With DFT-r2SCAN, we obtain for O₄SnSr₂ in Pbam a S_vib at 50 K of 9.8 J/(mol K), a S_vib at 100 K of 39.9 J/(mol K), a S_vib at 200 K of 104.3 J/(mol K), a S_vib at 298 K of 157.5 J/(mol K), a S_vib at 600 K of 266.7 J/(mol K) and a S_vib at 1000 K of 353.5 J/(mol K).
Calculations on β-BiKS₂ with r2SCAN+rVV10 yield a S_vib at 50 K of 21.6 J/(mol K), a S_vib at 100 K of 58.4 J/(mol K), a S_vib at 200 K of 114.8 J/(mol K), a S_vib at 298 K of 151.6 J/(mol K), a S_vib at 600 K of 219.6 J/(mol K) and a S_vib at 1000 K of 270.4 J/(mol K).